Calculated properties

r²SCAN+U and HSE06 run on NbVO₄ (P2/c) finished: electronic dielectric constant = 5.46, ε0 − ε∞ = 20.2, refractive index n = 2.34, refractive index anisotropy (Δn) = 0.122, reflectivity below the band gap = 0.160, electronic part of the polarisability (αel) = 9.36 Å³ per formula unit
DFT (r2SCAN) run on KCuHfS₃ (Cmcm) finished: electronic dielectric constant = 6.53, ε0 − ε∞ = 20.9, refractive index n = 2.56, refractive index anisotropy (Δn) = 0.748, reflectivity below the band gap = 0.191, electronic part of the polarisability (αel) = 19.8 Å³ per formula unit
r²SCAN and r²SCAN+rVV10 run on KHoS₂ (R3̄m) finished: electronic dielectric constant = 4.51, ε0 − ε∞ = 6.38, refractive index n = 2.12, refractive index anisotropy (Δn) = 0.253, reflectivity below the band gap = 0.129, electronic part of the polarisability (αel) = 12.9 Å³ per formula unit
hybrid DFT (HSE06) run on AuCrSe₂ (R3̄m) finished: electronic dielectric constant = 8.82, refractive index n = 2.97, refractive index anisotropy (Δn) = 0.216, reflectivity below the band gap = 0.246, electronic part of the polarisability (αel) = 15.5 Å³ per formula unit
r²SCAN and r²SCAN+rVV10 run on AgBi₂O₃F (P2₁/m) finished: electronic dielectric constant = 5.41, ε0 − ε∞ = 36.7, refractive index n = 2.33, refractive index anisotropy (Δn) = 0.251, reflectivity below the band gap = 0.159, electronic part of the polarisability (αel) = 15.9 Å³ per formula unit
r²SCAN and r²SCAN+rVV10 run on Y₃AlSe₆ (Cmc2₁) finished: electronic dielectric constant = 6.64, ε0 − ε∞ = 6.11, refractive index n = 2.58, refractive index anisotropy (Δn) = 0.059, reflectivity below the band gap = 0.194, electronic part of the polarisability (αel) = 40.1 Å³ per formula unit
r²SCAN and r²SCAN+rVV10 run on Li₂In₂GeSe₆ (Cc) finished: electronic dielectric constant = 5.89, ε0 − ε∞ = 4.02, refractive index n = 2.43, refractive index anisotropy (Δn) = 0.170, reflectivity below the band gap = 0.173, electronic part of the polarisability (αel) = 41.9 Å³ per formula unit
r²SCAN and HSE06 run on Ba₂ZnF₈ (C2/m) (remark: has imaginary modes) finished: electronic dielectric constant = 3.26, refractive index n = 1.80, refractive index anisotropy (Δn) = 0.464, reflectivity below the band gap = 0.082, electronic part of the polarisability (αel) = 16.6 Å³ per formula unit, highest polar longitudinal optical phonon frequency = 562 cm^-1